* monoclinic La₃AlCrS₇ in No. 4: r2SCAN vibrational Helmholtz free energy at 50 K 37 meV per atom, vibrational Helmholtz free energy at 100 K 33 meV per atom, vibrational Helmholtz free energy at 200 K 16 meV per atom, vibrational Helmholtz free energy at 298 K -11 meV per atom, vibrational Helmholtz free energy at 600 K -136 meV per atom, vibrational Helmholtz free energy at 1000 K -360 meV per atom
* monoclinic B₄C in No. 8: r2SCAN vibrational Helmholtz free energy at 50 K 140 meV per atom, vibrational Helmholtz free energy at 100 K 140 meV per atom, vibrational Helmholtz free energy at 200 K 138 meV per atom, vibrational Helmholtz free energy at 298 K 135 meV per atom, vibrational Helmholtz free energy at 600 K 102 meV per atom, vibrational Helmholtz free energy at 1000 K 15 meV per atom
* monoclinic Sb₂AsSe₂ in No. 12: r²SCAN+rVV10 vibrational Helmholtz free energy at 50 K 22 meV per atom, vibrational Helmholtz free energy at 100 K 15 meV per atom, vibrational Helmholtz free energy at 200 K -12 meV per atom, vibrational Helmholtz free energy at 298 K -50 meV per atom, vibrational Helmholtz free energy at 600 K -211 meV per atom, vibrational Helmholtz free energy at 1000 K -485 meV per atom
* InTe in P-6m2: r²SCAN+rVV10 vibrational Helmholtz free energy at 50 K 18 meV per atom, vibrational Helmholtz free energy at 100 K 9 meV per atom, vibrational Helmholtz free energy at 200 K -22 meV per atom, vibrational Helmholtz free energy at 298 K -65 meV per atom, vibrational Helmholtz free energy at 600 K -241 meV per atom, vibrational Helmholtz free energy at 1000 K -534 meV per atom
* monoclinic Cd₂P₃Cl in No. 15: r2SCAN vibrational Helmholtz free energy at 50 K 38 meV per atom, vibrational Helmholtz free energy at 100 K 33 meV per atom, vibrational Helmholtz free energy at 200 K 13 meV per atom, vibrational Helmholtz free energy at 298 K -16 meV per atom, vibrational Helmholtz free energy at 600 K -148 meV per atom, vibrational Helmholtz free energy at 1000 K -382 meV per atom
* tetragonal BeZnSi₂P₄ in No. 82: r2SCAN vibrational Helmholtz free energy at 50 K 62 meV per atom, vibrational Helmholtz free energy at 100 K 60 meV per atom, vibrational Helmholtz free energy at 200 K 52 meV per atom, vibrational Helmholtz free energy at 298 K 36 meV per atom, vibrational Helmholtz free energy at 600 K -51 meV per atom, vibrational Helmholtz free energy at 1000 K -223 meV per atom
* cubic TaMnCoAl in No. 216: r2SCAN vibrational Helmholtz free energy at 50 K 46 meV per atom, vibrational Helmholtz free energy at 100 K 44 meV per atom, vibrational Helmholtz free energy at 200 K 34 meV per atom, vibrational Helmholtz free energy at 298 K 13 meV per atom, vibrational Helmholtz free energy at 600 K -89 meV per atom, vibrational Helmholtz free energy at 1000 K -283 meV per atom